Sr₂Ni₃Ge₅ [Ibam, no. 72]; r2SCAN; wavelength of the dip in R(λ): 440 nm; reflectance at the dip minimum: 39 %
WCl5 [C2/m]; r2SCAN+U+rVV10; m_e* along c: 3.3 mₑ; electron effective mass m* parallel to the reciprocal axis a*: 13 mₑ; electron effective mass along the b axis: 14 mₑ
Mg4Te3S [Pmm2]; r2SCAN+rVV10; mass-specific isochoric heat capacity at 298 K: 0.360 J g⁻¹ K⁻¹
Cs₃B₆H₁₂S₄Br [P6₃mc, no. 186]; r2SCAN; 1D u_rms(Cs) at 298 K: 0.175 Å; 1D u_rms(B) at 298 K: 0.153 Å; 1D u_rms(H) at 298 K: 0.215 Å; 1D u_rms(S) at 298 K: 0.147 Å; 1D u_rms(Br) at 298 K: 0.170 Å
alpha-quartz SiO2 [P3221], Zr on Si's site; HSE06; defect magnetic moment μ in the q = 0 state: 0 μB; defect magnetic moment μ in the q = -1 state: 1 μB
Na₆BiF₁₂ [P1̄, no. 2]; r2SCAN; avg. Bader vol. (Na): 8.4 Å3; avg. Bader vol. (Bi): 11.7 Å3; avg. Bader vol. (F): 16.5 Å3
LaMg₂ScO₅ [P2₁/c, no. 14]; r2SCAN; crystallographic density D_x: 4.94 g/cc; E_coh: 6.18 eV atom⁻¹
Cu₂CdSiSeS₃ [Cm, no. 8], selenium monovacancy; DD-RSH-CAM; (+2/0) CTL above the VBM: 0.75 eV; (+2/0) CTL below the CBM: 1.91 eV; (0/-1) CTL above the VBM: 2.36 eV; (0/-1) CTL below the CBM: 0.30 eV; (-1/-2) CTL above the VBM: 2.64 eV; (-1/-2) CTL below the CBM: 0.02 eV
Rb₂NaGaI₄ [P2/m, no. 10], at 1 GPa; r2SCAN; lowest zone-center optical phonon frequency (negative if imaginary): 26.40 cm-1; average ε_∞: 3.605; directionally averaged long-wavelength refractive index: 1.899
NaSr2LaSe4 [P2/m], -1% biaxial strain in the (001) plane; r2SCAN; static dielectric constant ε_0: 12.6
iron(II) carbonate [C2/c, no. 15]; r2SCAN+U and HSE06; wavenumber of the most intense infrared band: 1409 cm-1; intensity of the strongest infrared line: 1629 km/mol; total IR intensity: 4010 km/mol; ω_LO,max: 1577 cm-1
indium monotelluride (111) [Fm3̄m]/magnesium aluminate (111) [Fd3̄m] junction; r2SCAN+rVV10; shortest interatomic distance across the interface: 2.18 Å; interface dipole Δ: 1.99 eV
Ca6S5Se [C2/m], -3% uniaxial strain along [100], other dimensions held; r2SCAN; static dielectric constant ε_0: 10.4
Mn₂SbTe [P6̄m2, no. 187]; r2SCAN; mean atomic volume: 23.4 Å³ per atom
BeGaAlSe₄ [I4̄, no. 82]; r2SCAN; root-mean-square displacement of selenium along the c axis at 298 K: 0.091 Å; rms displacement of Se perpendicular to c at 298 K: 0.094 Å
HfNi₂Cu [Pmmn, no. 59]; r2SCAN; ratio of absorption cross-section to particle volume for a small sphere suspended in water at wavelengths of 400 to 700 nm: 14 μm²/μm³; ratio of absorption cross-section to particle volume for a small sphere suspended in water at wavelengths of 700 to 1350 nm: 4.7 μm²/μm³
ZrNb(PO₄)₃ [R3c, no. 161]; r2SCAN; Frohlich constant for electrons: 5.41; electron polaron binding energy: 518 meV; dimensionless Fröhlich hole–phonon coupling constant: 8.16; average ħω_LO: 88 meV
BaCuTeF [P4/nmm, no. 129]; r2SCAN; energy above the convex hull: 0.0 meV atom⁻¹; E_coh: 4.41 eV atom⁻¹; crystallographic density D_x: 6.27 g/cc; formation energy per atom including spin-orbit coupling: -2.135 eV atom⁻¹
Ti6PdBi2 [P-62m]; r2SCAN; nearest-neighbour Ti–Pd distance: 2.55 Å; nearest-neighbour Ti–Bi distance: 2.87 Å
Hf2WAlGa2 [C2/m]; MACE-MPA-0 (machine-learned potential); mean atomic volume: 17.0 Å³ per atom
Y5Al2O2 [Imma]; r2SCAN; ΔE_f: -1.56 eV atom⁻¹
NbCoTe₂ [P3m1, no. 156], ultrathin sheet, 1 layer; r2SCAN+D3(BJ); cleaving energy: 0.49 J m-2
Y₂CuGa [P4/mmm, no. 123]; r2SCAN; average Bader charge of Y: 1.52 e; average Bader charge of Cu: -1.39 e; average Bader charge of Ga: -1.66 e
FeSbO4 [I41md]; r2SCAN; elastic bulk modulus: 204 GPa; shear modulus: 101 GPa; elastic modulus (E): 261 GPa
La₆CoZn₂ [P6̄2m, no. 189], aluminum atom occupying a zinc lattice site, 1 in 6; PBEsol; DOS within ~0.4 eV of E_F: 1.161 states/eV per atom
K3(CO3)2 [Pnnm]; HSE06; computed band-gap energy: 0.00 eV
ordered CdSnSb₀.₅As₁.₅ [C2, no. 5]; HSE06; computed band-gap energy: 0.18 eV
Sc₂TeS₂ [Immm, no. 71], (010) facet; r2SCAN+rVV10; surface energy per unit area: 0.54 J m-2
HfCuAu [I4mm]; r2SCAN; magnetization: 0.068 T; spin polarization of the density of states at the Fermi level: 22 %
bismuth titanate niobate [I4mm, no. 107]; r2SCAN shifted to the HSE06 gap; direct optical absorption onset E_onset at 1 μm⁻¹: 4.35 eV; computed energy difference ΔE (absorption onset minus band gap): 1.36 eV; direct optical absorption onset E_onset at 10 μm⁻¹: 4.50 eV; α_dir(589 nm): 0.00 per μm; maximum theoretical PV efficiency for a 0.5-micrometer-thick absorber (direct absorption only): 0.0 %
Cccm SrGa2Te4(010) on P-3m1 MgAl2C2(0001); r2SCAN+rVV10; work of interfacial separation: 0.46 J m-2; shortest interatomic distance across the interface: 2.99 Å; interface dipole Δ: -0.37 eV
Li₃AgU₃Se₈ [R3̄m, no. 166]; r2SCAN; net spin moment: 0.00 μB/atom